First-principles data

1. orthorhombic Mn2AsP (Pmma): r²SCAN hull distance 38 meV/atom, cohesive energy per atom 3.64 eV/atom, electronic density of states at the Fermi level N(EF) 0.42 per eV per atom, band value of the electronic specific heat coefficient 4.00 mJ/(mol K²), density 5.56 g/cm³
2. orthorhombic BaCuVS3 (Cmcm): r²SCAN hull distance 21 meV/atom, cohesive energy per atom 4.65 eV/atom, electronic density of states at the Fermi level N(EF) 0.08 per eV per atom, band value of the electronic specific heat coefficient 1.14 mJ/(mol K²), density 4.77 g/cm³
3. tetragonal Sc4Co3Pd (P4/mmm): r²SCAN hull distance 15 meV/atom, cohesive energy per atom 4.75 eV/atom, electronic density of states at the Fermi level N(EF) 0.36 per eV per atom, band value of the electronic specific heat coefficient 6.72 mJ/(mol K²), density 5.92 g/cm³
4. orthorhombic Ti3Cu2Zn3 (Immm): r²SCAN hull distance 34 meV/atom, cohesive energy per atom 3.47 eV/atom, electronic density of states at the Fermi level N(EF) 0.55 per eV per atom, band value of the electronic specific heat coefficient 10.40 mJ/(mol K²), density 6.77 g/cm³
5. hexagonal vanadium digermanide (VGe2) (P6_222): r²SCAN hull distance 95 meV/atom, cohesive energy per atom 4.27 eV/atom, electronic density of states at the Fermi level N(EF) 0.38 per eV per atom, band value of the electronic specific heat coefficient 2.70 mJ/(mol K²), density 7.52 g/cm³
6. monoclinic Mg4Ag3Ga4 (C2/m): r²SCAN hull distance 36 meV/atom, cohesive energy per atom 2.57 eV/atom, electronic density of states at the Fermi level N(EF) 0.29 per eV per atom, band value of the electronic specific heat coefficient 7.6 mJ/(mol K²), density 5.83 g/cm³
7. tetragonal NbCo2Ir (P4/mmm): r²SCAN hull distance 52 meV/atom, cohesive energy per atom 6.00 eV/atom, electronic density of states at the Fermi level N(EF) 0.56 per eV per atom, band value of the electronic specific heat coefficient 5.32 mJ/(mol K²), density 12.82 g/cm³, formation energy with SOC -0.245 eV/atom
8. NiRh6Cu (C2/m): r²SCAN hull distance 24 meV/atom, cohesive energy per atom 5.13 eV/atom, electronic density of states at the Fermi level N(EF) 0.96 per eV per atom, band value of the electronic specific heat coefficient 18.08 mJ/(mol K²), density 11.67 g/cm³
9. cubic HfNiRhGa (F-43m): r²SCAN hull distance 91 meV/atom, cohesive energy per atom 5.53 eV/atom, electronic density of states at the Fermi level N(EF) 0.38 per eV per atom, band value of the electronic specific heat coefficient 3.56 mJ/(mol K²), density 11.62 g/cm³, formation energy with SOC -0.706 eV/atom
10. orthorhombic Ti2FeB2 (Cmmm): r²SCAN hull distance 34 meV/atom, cohesive energy per atom 6.01 eV/atom, electronic density of states at the Fermi level N(EF) 0.43 per eV per atom, band value of the electronic specific heat coefficient 5.05 mJ/(mol K²), density 5.51 g/cm³
11. YCm4N5 (I4/m): r²SCAN hull distance 8 meV/atom, cohesive energy per atom 5.96 eV/atom, electronic density of states at the Fermi level N(EF) 0.08 per eV per atom, band value of the electronic specific heat coefficient 0.23 ×10⁻⁴ k_B/K per atom, density 12.13 g/cm³, total magnetization 27.99 μB per formula unit
12. monoclinic YPtZn3 (P2_1/m): r²SCAN hull distance 36 meV/atom, cohesive energy per atom 3.49 eV/atom, electronic density of states at the Fermi level N(EF) 0.38 per eV per atom, band value of the electronic specific heat coefficient 4.50 mJ/(mol K²), density 9.14 g/cm³, formation energy with SOC -0.635 eV/atom
13. CaLa2Zn (P4/mmm): r²SCAN hull distance 43 meV/atom, cohesive energy per atom 2.99 eV/atom, electronic density of states at the Fermi level N(EF) 1.03 per eV per atom, band value of the electronic specific heat coefficient 9.72 mJ/(mol K²), density 4.68 g/cm³
14. Ta2MnPd9 (P4/mmm): r²SCAN hull distance 21 meV/atom, cohesive energy per atom 5.13 eV/atom, electronic density of states at the Fermi level N(EF) 0.21 per eV per atom, band value of the electronic specific heat coefficient 6.0 mJ/(mol K²), density 12.56 g/cm³, formation energy with SOC -0.463 eV/atom
15. tetragonal BaSrCuO4 (I4mm): r²SCAN hull distance 72 meV/atom, cohesive energy per atom 4.69 eV/atom, electronic density of states at the Fermi level N(EF) 0.22 per eV per atom, band value of the electronic specific heat coefficient 3.64 mJ/(mol K²), density 6.00 g/cm³
16. monoclinic Fe3NiSb4 (P2/m): r²SCAN hull distance 92 meV/atom, cohesive energy per atom 3.59 eV/atom, electronic density of states at the Fermi level N(EF) 0.54 per eV per atom, band value of the electronic specific heat coefficient 10.16 mJ/(mol K²), density 8.11 g/cm³, formation energy with SOC 0.020 eV/atom
17. TiAu6Al2 (Fmmm): r²SCAN hull distance 8 meV/atom, cohesive energy per atom 3.99 eV/atom, electronic density of states at the Fermi level N(EF) 0.24 per eV per atom, band value of the electronic specific heat coefficient 5.04 mJ/(mol K²), density 14.33 g/cm³, formation energy with SOC -0.412 eV/atom
18. tetragonal LaCu4P3 (P4/mmm): r²SCAN hull distance 10 meV/atom, cohesive energy per atom 4.27 eV/atom, electronic density of states at the Fermi level N(EF) 0.36 per eV per atom, band value of the electronic specific heat coefficient 6.72 mJ/(mol K²), density 6.39 g/cm³
19. hexagonal CeNiAl (P-62m): r²SCAN hull distance 0.0 meV/atom, cohesive energy per atom 4.62 eV/atom, electronic density of states at the Fermi level N(EF) 0.64 per eV per atom, band value of the electronic specific heat coefficient 4.50 mJ/(mol K²), density 6.84 g/cm³
20. monoclinic Y2CuZn2 (C2/m): r²SCAN hull distance 28 meV/atom, cohesive energy per atom 3.36 eV/atom, electronic density of states at the Fermi level N(EF) 0.71 per eV per atom, band value of the electronic specific heat coefficient 8.35 mJ/(mol K²), density 6.02 g/cm³
21. Sr2Pd4In3Sn (P-4m2): r²SCAN hull distance 27 meV/atom, cohesive energy per atom 3.74 eV/atom, electronic density of states at the Fermi level N(EF) 0.44 per eV per atom, band value of the electronic specific heat coefficient 10.5 mJ/(mol K²), density 7.53 g/cm³, formation energy with SOC -0.693 eV/atom
22. orthorhombic Y2FeNi2 (Immm): r²SCAN hull distance 44 meV/atom, cohesive energy per atom 4.70 eV/atom, electronic density of states at the Fermi level N(EF) 0.62 per eV per atom, band value of the electronic specific heat coefficient 7.30 mJ/(mol K²), density 6.39 g/cm³
23. orthorhombic La3MnC3 (Cmcm): r²SCAN hull distance 94 meV/atom, cohesive energy per atom 5.61 eV/atom, electronic density of states at the Fermi level N(EF) 0.44 per eV per atom, band value of the electronic specific heat coefficient 7.21 mJ/(mol K²), density 6.44 g/cm³
24. tetragonal Mg2Rh9Zn (P4/mmm): r²SCAN hull distance 85 meV/atom, cohesive energy per atom 4.66 eV/atom, electronic density of states at the Fermi level N(EF) 1.11 per eV per atom, band value of the electronic specific heat coefficient 31.3 mJ/(mol K²), density 10.27 g/cm³
25. tetragonal MnCoZn2 (I4/mmm): r²SCAN hull distance 10 meV/atom, cohesive energy per atom 2.85 eV/atom, electronic density of states at the Fermi level N(EF) 0.32 per eV per atom, band value of the electronic specific heat coefficient 3.00 mJ/(mol K²), density 7.92 g/cm³
26. monoclinic Y6CoRh2 (P2_1/c): r²SCAN hull distance 63 meV/atom, cohesive energy per atom 4.90 eV/atom, electronic density of states at the Fermi level N(EF) 0.78 per eV per atom, band value of the electronic specific heat coefficient 16.65 mJ/(mol K²), density 5.80 g/cm³
27. Ti3TaPd (C2/m): r²SCAN hull distance 74 meV/atom, cohesive energy per atom 5.42 eV/atom, electronic density of states at the Fermi level N(EF) 0.81 per eV per atom, band value of the electronic specific heat coefficient 9.50 mJ/(mol K²), density 8.64 g/cm³, formation energy with SOC -0.204 eV/atom
28. rhombohedral Zn4TlP3 (R-3m): r²SCAN hull distance 37 meV/atom, cohesive energy per atom 2.48 eV/atom, electronic density of states at the Fermi level N(EF) 0.07 per eV per atom, band value of the electronic specific heat coefficient 1.28 mJ/(mol K²), density 5.79 g/cm³, formation energy with SOC -0.194 eV/atom
29. BaSr2Au9 (R-3m): r²SCAN hull distance 59 meV/atom, cohesive energy per atom 3.62 eV/atom, electronic density of states at the Fermi level N(EF) 0.42 per eV per atom, band value of the electronic specific heat coefficient 11.8 mJ/(mol K²), density 12.83 g/cm³, formation energy with SOC -0.590 eV/atom
30. B20 cobalt monogermanide (CoGe) (P2_13): r²SCAN hull distance 84 meV/atom, cohesive energy per atom 4.32 eV/atom, electronic density of states at the Fermi level N(EF) 0.25 per eV per atom, band value of the electronic specific heat coefficient 1.18 mJ/(mol K²), density 9.05 g/cm³; vs observed: CoGe (Ni3Sn4 type, C2/m): density = 8.24 g/cm³ (pycnometric)
31. orthorhombic CaAuGe (Pnma): r²SCAN hull distance 0.0 meV/atom, cohesive energy per atom 3.92 eV/atom, electronic density of states at the Fermi level N(EF) 0.24 per eV per atom, band value of the electronic specific heat coefficient 1.74 mJ/(mol K²), density 8.16 g/cm³, formation energy with SOC -0.803 eV/atom
32. tetragonal IrPtSi4 (I4_1/amd): r²SCAN hull distance 0.0 meV/atom, cohesive energy per atom 5.78 eV/atom, electronic density of states at the Fermi level N(EF) 0.20 per eV per atom, band value of the electronic specific heat coefficient 2.88 mJ/(mol K²), density 8.88 g/cm³, formation energy with SOC -0.531 eV/atom